r2SCAN+rVV10 predicts that hexagonal CdS(0001)A deposited on rhombohedral Ga$_{2}$O$_{3}$(0001) has a work of separation (WoS) of 1.09 J m⁻², a smallest cross-interface atomic separation of 2.32 Å and an interfacial dipole of -0.20 eV.

r2SCAN meta-GGA gives Zn2TaN3 [Cmc21] (remark: signs depend on the cell's orientation) a linear electrooptic coefficient r33 (electronic only) of -2.27 pm/V, a linear electrooptic coefficient r42 (electronic only) of 0.87 pm/V, a linear electrooptic coefficient r51 (electronic only) of 0.94 pm/V, a linear electrooptic coefficient r23 (electronic only) of 0.89 pm/V and a linear electrooptic coefficient r13 (electronic only) of 0.92 pm/V.

r2SCAN meta-GGA predicts that TmTh2Pt2AgSn3 [P3m1] (temperature: 300, carriers: holes, doping: 19) has a hole mobility μ$_{h}$ at room temperature along the second-highest-mobility axis (AMSET) of 837 cm²/Vs, a fraction of hole scattering due to polar phonons in the pure crystal at room temperature of 79 %, a polar optical phonon scattering rate of holes in the pure crystal at room temperature of 5.7 per ps, a hole drift mobility μ computed using AMSET at a carrier density of 10¹⁹ cm⁻³ and 300 K of 394 cm²/Vs, a σ (p = 10¹⁹ cm⁻³, 300 K, AMSET) of 631 S/cm and a peak thermoelectric power factor (PF) for holes along the most favorable axis calculated with AMSET at room temperature of 52.1 μW/(cm K²).

r2SCAN meta-GGA predicts that GaZnPtRh [Pmmm] has a bulk elastic modulus of 203 GPa.

r2SCAN+U gives the (111) CrCaBaF$_{7}$ surface [P2/c] (terminated by F (out of 3 F), with 4 F, 2 F (out of 3 F) and CrF beneath, from the bulk band edges) an E$_{vac}$ − E$_{CBM}$ of 3.22 eV.

HSE06 + spin-orbit coupling gives holes in Zn$_{2}$GeTe$_{4}$ [I$\bar{4}$2m] a 600 K Seebeck coefficient when doped to 1e+18 carriers per cubic centimeter of 571 uV/K, a 600 K Seebeck coefficient when doped to 1e+19 carriers per cubic centimeter of 374 uV/K, a 600 K Seebeck coefficient when doped to 1e+20 carriers per cubic centimeter of 189 uV/K and a 600 K Seebeck coefficient when doped to 1e+21 carriers per cubic centimeter of 63 uV/K.

r2SCAN meta-GGA gives Fe$_{3}$MnTi$_{2}$ [R$\bar{3}$m] an absolute value of eQV_zz/h at the manganese nucleus of 46.4 MHz, a position of the highest-frequency peak in the manganese NQR spectrum of 13.9 MHz, a principal component of the electric field gradient at the iron site of -6.67 ×10²¹ V/m² and a η$_{Q}$(Fe) of 0.09.

r2SCAN meta-GGA gives Hf$_{2}$Se [P6$_{3}$/mmc] a net magnetization of 0.00 Bohr magnetons per atom.